formula  symmetry  theory  remark  result
Co5La2Si4  Fmmm  r²SCAN  -  product of resistivity and electron mean free path along the least favourable axis 22.3 ×10⁻¹⁶ Ω m²; spin polarization of the current 64 %
Fm-3m Ag(111)/P-3m1 ZrS2(0001) interface  -  r2SCAN+rVV10  this method failed a lab check: work of separation  W_sep 0.803 J/m²
lacunar spinel GaNb4S8  -  r²SCAN  -  E_f -1.20 eV/atom
CuGaCr4Te8  F-43m  r2SCAN with spin–orbit coupling  -  spin contribution to the magnetization 0.38 T
O3Sc3Se  R-3  r²SCAN  -  energy separation between the two highest valence bands 2.40 eV
Fm-3m AgCl(100) on Fm-3m MnSe(100)  -  r2SCAN+rVV10 with HSE06 band edges  -  VBO (AgCl − MnSe) -1.63 eV; CBO (AgCl − MnSe) -1.47 eV
La4Co3  R-3m  r²SCAN  -  d_NN(La–Co) 3.04 Å
orthorhombic zinc silicon nitride  -  HSE  -  calculated energy gap 4.85 eV
La2Zn5Pb  Cmcm  r²SCAN  -  CIELAB lightness L* 79; a* coordinate in CIELAB color space 0.00; b* value 0.00; chroma in the CIE L*a*b* colour space 0.00
MgSb2  Pna21  GGA-PBEsol  -  lowest q = 0 optical phonon frequency ν_opt (minus sign if imaginary) 24.03 1/cm
CoO5PaSr  C2/c  r2SCAN+U  -  effective hole mass 15° away from the [101] direction 2.8 m_e; m_h* along b 17 m_e; effective hole mass 8° away from the [10−1] direction 20 m_e
C5H10ErNO8  P2_1  r2SCAN+rVV10  -  number of electrons in occupied 2p states per N atom 4.1; VBM-referenced center of mass of the occupied N 2p partial DOS -6.86 eV; number of electrons in occupied 1s states per H atom 0.7; VBM-referenced center of mass of the occupied H 1s partial DOS -5.65 eV; number of electrons in occupied 5d states per Er atom 1.2; VBM-referenced center of mass of the occupied Er 5d partial DOS -3.91 eV